Computed values

C<sub>12</sub>H<sub>16</sub>O<sub>3</sub> [P-1]
functional: r²SCAN+rVV10
theoretical least direct gap: 2.98 eV

Hf<sub>5</sub>RuZn<sub>4</sub> [P4/mmm], Mössbauer hyperfine parameters of 99Ru
functional: DFT-r2SCAN
isomer shift against Ru metal (Ru): -0.02 mm/s
quadrupole coupling (Ru): -0.27 mm/s
field gradient Vzz (Ru): -3.43 ×10²¹ V/m²
field gradient's asymmetry (Ru): 0.00

Sr<sub>6</sub>ScAl(BO<sub>3</sub>)<sub>6</sub> [R-3]
functional: DFT-r2SCAN
density: 4.19 g/cm³
energy above competing phases: -17 meV/atom
cohesive energy: 6.48 eV/atom

FeTi<sub>2</sub>O<sub>5</sub> (iron dititanate) [Cmcm]
functional: Boltzmann equation in r²SCAN+U
share of the lattice thermal conductivity that is tunnelling between modes at 300 K by the Boltzmann equation in r2SCAN+U: 8.48 %
mean width of the phonons, as a share of their frequency, at 300 K by the Boltzmann equation in r2SCAN+U: 3.13 %